[DFT (r2SCAN)] Ti4C2AsSe (P-6m2, No. 187): volume of the conventional unit cell (Z = 1) = 106.7 Å³
[SevenNet-0+D3(BJ) (machine-learned potential)] In2Na2S3Te (C2, No. 5) (remark: doubtful: it relaxed to a cell whose proportions differ from the given one's by over 8%): volume of the conventional unit cell = 431.7 Å³, number of formula units Z = 2
[DFT-PBE] fluorite-type Al2Cu: volume of the conventional unit cell (Z = 4) = 194.5 Å³
[DFT (r2SCAN)] Zn6S3Se2Te (R3m): volume of the conventional unit cell (hexagonal axes) = 793.4 Å³, number of atoms in the cell = 36
[DFT-PBEsol] Rh2FeHf3 (P4/mmm, No. 123): volume of the conventional unit cell (6 atoms) = 97.66 Å³, volume per atom = 16.28 Å³
[rigid-ion Morse (force field)] hexagonal GeO2: volume of the conventional unit cell (Z = 3) = 149.6 Å³
[DFT (r2SCAN)] SnPdSr2O6 (P21/c, No. 14): volume of the conventional unit cell = 255.2 Å³, number of formula units Z = 2
[DFT (r2SCAN)] Ra2OsO6 (Pnnm): volume of the conventional unit cell (Z = 2) = 276.5 Å³
[DFT-PBEsol] γ-CuTi-type AgTi: volume of the conventional unit cell = 66.29 Å³, number of atoms in the cell = 4
[r2SCAN+U+rVV10] ScFeSrO4 (C2/m, No. 12): volume of the conventional unit cell (28 atoms) = 334.0 Å³
[r2SCAN+rVV10] defect chalcopyrite Ga2CdTe4: volume of the conventional unit cell = 447.4 Å³, number of atoms in the cell = 14
[r2SCAN+rVV10] Cs3SbO3 (P213, No. 198): volume of the conventional unit cell = 748.7 Å³, number of formula units Z = 4, volume per atom = 26.74 Å³
[DFT (r2SCAN)] In2AlBSb4 (Pmm2): volume of the conventional unit cell (8 atoms) = 232.1 Å³, volume per atom = 29.02 Å³
[revPBE] rocksalt AgCl: volume of the conventional unit cell (8 atoms) = 186.6 Å³
[GAM] Sr2IrPt3Al4 (P-4m2): volume of the conventional unit cell (Z = 1) = 198.0 Å³
[BEEF-vdW] Zr3SSe3Te2 (P3m1, No. 156): volume of the conventional unit cell (9 atoms) = 261.8 Å³, volume per atom = 29.08 Å³
[DFT (r2SCAN)] NaClO3 (P213, No. 198): volume of the conventional unit cell (20 atoms) = 279.6 Å³, volume per atom = 13.98 Å³
[DFT (r2SCAN)] TiCaO3 (Cmcm, No. 63): volume of the conventional unit cell = 447.2 Å³, number of atoms in the cell = 40
[SevenNet-l3i5 (machine-learned potential)] ZnGeN2 (P3m1, No. 156): volume of the conventional unit cell = 47.88 Å³, number of formula units Z = 1
[DFT (r2SCAN)] Al2MoO10Te2 (Pnma, No. 62): volume of the conventional unit cell (60 atoms) = 770.4 Å³
[PET-OMat-S+D3(BJ) (machine-learned potential)] NiZrHfS4 (Cm, No. 8): volume of the conventional unit cell = 256.3 Å³, number of formula units Z = 2
[DFT-PBEsol] Zn3Zr2Ge (Pmm2, No. 25): volume of the conventional unit cell (6 atoms) = 99.48 Å³, volume per atom = 16.58 Å³
[hybrid DFT (HSE06)] KO2F2 (C2/m, No. 12): volume of the conventional unit cell = 170.2 Å³, number of formula units Z = 2
[DFT (r2SCAN)] AgRhGeS4 (Imma): volume of the conventional unit cell (28 atoms) = 526.7 Å³
[r2SCAN+D4] Sb3Se2 (C2/m, No. 12): volume of the conventional unit cell = 580.8 Å³, number of formula units Z = 4
[DFT-PBEsol] NiPtSi4 (R-3m, No. 166): volume of the conventional unit cell (hexagonal axes, 18 atoms) = 262.3 Å³
[DFT-PBEsol] Zr4Ti2BSb2 (Amm2): volume of the conventional unit cell (18 atoms) = 337.3 Å³
[DFT (r2SCAN)] Ca2AlTaO6 (P21/c): volume of the conventional unit cell (20 atoms) = 221.2 Å³
[r2SCAN+rVV10] Ni4CuPt2Rh (I4/mmm, No. 139): volume of the conventional unit cell (16 atoms) = 197.0 Å³
[mBEEF] MoTaGe2Si2 (Amm2, No. 38): volume of the conventional unit cell (Z = 2) = 173.6 Å³
[PET-OMAD-S (machine-learned potential)] AlInNSb (P3m1, No. 156): volume of the conventional unit cell (Z = 1) = 85.54 Å³
[hybrid DFT (HSE06)] WK3S4 (I-43m, No. 217): volume of the conventional unit cell = 467.4 Å³, number of atoms in the cell = 16, volume per atom = 29.21 Å³